PBEsol+DMFT gives intermetallic TiZnGa2 in C2/m, No. 12 an electronic heat capacity coefficient of 2.960 mJ/(mol K²).

PBEsol+DMFT predicts that the (101) surface of Fe3B2 in P4/mbm (3.8 Å film) has an electronic heat capacity coefficient of 78.60 mJ/(mol K²).